Computed values

[PET-MAD-S 1.6 (machine-learned potential)] RuWO₄ (space group Cmmm): volume of the unit cell = 130.7 Å³, number of formula units Z = 2
[r²SCAN] L12 AlCu₃: volume of the unit cell (4 atoms) = 48.28 Å³
[r²SCAN] SbBO3 (space group P21/c): volume of the unit cell = 287.4 Å³, number of formula units Z = 4, volume per atom = 14.37 Å³
[TPSS] Cs4Au2PSb (space group Amm2): volume of the unit cell = 631.2 Å³, number of formula units Z = 2
[r2SCAN+D3(BJ)] TiOCl (space group Pmmn): volume of the unit cell (6 atoms) = 96.09 Å³
[HSE12] Co6IrGe4 (space group P3m1) (remark: doubtful: the cell isn't fully relaxed): volume of the unit cell (11 atoms) = 148.9 Å³, volume per atom = 13.53 Å³
[r2SCAN+U] V₇Ti₁₆FeO₄₀ (space group P-1): volume of the unit cell = 685.4 Å³, number of formula units Z = 1, volume per atom = 10.71 Å³
[r²SCAN] PtY₂ (space group C2/m): volume of the unit cell (Z = 4) = 315.7 Å³, volume per atom = 26.31 Å³
[r²SCAN] GaOF (space group P2₁/c): volume of the unit cell = 141.1 Å³, number of formula units Z = 4, volume per atom = 11.76 Å³
[PBEsol] Pb4SeSTe2 (space group P4/mmm): volume of the unit cell = 241.7 Å³, number of formula units Z = 1
[WC] InAuSe₂ (space group C2): volume of the unit cell (Z = 2) = 205.5 Å³
[r²SCAN] NbNd₂KO₆ (space group C2/m): volume of the unit cell (40 atoms) = 606.0 Å³
[r²SCAN] InNiAu₂Cu (space group P3m1): volume of the unit cell = 86.69 Å³, number of formula units Z = 1, volume per atom = 17.34 Å³
[LDA] MgAs₂ (space group I4₁22): volume of the unit cell = 275.2 Å³, number of formula units Z = 4
[PBE] Ga (space group Cmce): volume of the unit cell (8 atoms) = 164.3 Å³
[r²SCAN] Pd₂NpGe₂ (space group I4/mmm): volume of the unit cell = 187.3 Å³, number of atoms in the cell = 10